Computed values

r²SCAN predicts that NdB3O6 (space group No. 60) has a volume of the unit cell of 972.8 Å³, a number of formula units Z of 8 and a volume per atom of 12.16 Å³.
PET-OMat-S (machine-learned potential) gives InTa8 (space group No. 139) a volume of the unit cell (18 atoms) of 336.6 Å³.
MACE-MPA-0 (machine-learned potential) predicts that ZrFeCo4 (space group F-43m) has a volume of the unit cell of 310.9 Å³ and a number of formula units Z of 4.
r2SCAN+rVV10 gives CaSnTe2 (space group C2/m) a volume of the unit cell of 515.5 Å³ and a number of formula units Z of 4.
LDA gives PbHg2MgTe4 (space group R3m) a volume of the unit cell (hexagonal axes) of 865.8 Å³ and a number of atoms in the cell of 24.
PBEsol gives fcc Pt a volume of the unit cell (4 atoms) of 60.14 Å³.
MACE-MPA-0 (machine-learned potential) predicts that VSi (space group No. 38) (remark: doubtful: it relaxed to a cell whose proportions differ from the given one's by over 8%) has a volume of the unit cell of 51.83 Å³ and a number of atoms in the cell of 4.
r2SCAN+D3(BJ)+SOC gives SrBaSi4 (space group No. 71) a volume of the unit cell of 286.2 Å³ and a number of formula units Z of 2.
r²SCAN predicts that BaPt5Si12 (space group C2/m) has a volume of the unit cell (Z = 4) of 1224 Å³.
r²SCAN predicts that TiAg (space group Pm-3m) has a volume of the unit cell of 34.81 Å³ and a number of formula units Z of 1.
SevenNet-0 (machine-learned potential) predicts that Hf3NbN4 (space group Pmm2) has a volume of the unit cell of 94.40 Å³ and a number of atoms in the cell of 8.
r²SCAN gives Ni3Rh2Te8 (space group C2/m) a volume of the unit cell of 581.4 Å³, a number of formula units Z of 2 and a volume per atom of 22.36 Å³.
PBE predicts that GeSb2Te4 (space group No. 119) has a volume of the unit cell of 451.0 Å³ and a number of formula units Z of 2.
LDA gives CaZn2Si2 (space group I4/mmm) a volume of the unit cell of 170.3 Å³ and a number of atoms in the cell of 10.
HSE06+D3(BJ) gives 1T'-MoTe2 a volume of the unit cell (12 atoms) of 278.6 Å³.
r²SCAN predicts that cubic PbCsCl3 has a volume of the unit cell of 180.4 Å³ and a number of atoms in the cell of 5.